crystal	symmetry	case	method	remark	result	measured
lanthanum ditelluride	P4/nmm, No. 129	holes	r2SCAN with spin–orbit coupling	The undoped crystal's own electrons and holes change the coefficient by 10 μV/K or more up to 10²⁰ per cm³ at 300 K, up to 10²¹ at 600 K and up to 10²¹ at 900 K, and the second set's often at heavier doping and lower temperature too. Those values hang on the overlap, and on giving electrons and holes the same relaxation time. r2SCAN can close a real gap	Seebeck coefficient at 300 K and a carrier concentration of 1e+18 cm⁻³ 1 uV/K; Seebeck coefficient at 300 K and a carrier concentration of 1e+19 cm⁻³ 1 uV/K; Seebeck coefficient at 300 K and a carrier concentration of 1e+21 cm⁻³ 0 uV/K	-
La3Pd2Si3	Cmcm	-	r2SCAN meta-GGA	-	ε′(633 nm) 3.4; absorptive part ε2 of the complex permittivity for 633 nm light 14	-
cubic BaF2	Fm-3m	-	r2SCAN meta-GGA	-	theoretical band gap Eg 7.4 eV	band gap = 10.5 eV
beta-Ti₂Se	-	absolute temperature 600 K	r2SCAN meta-GGA	-	cubic anharmonic force as a percentage of the harmonic force at classical thermal displacements 21; 4ph percentage of the scattering rate of heat-carrying modes 7; Wigner coherence term as a percentage of total κL 11	-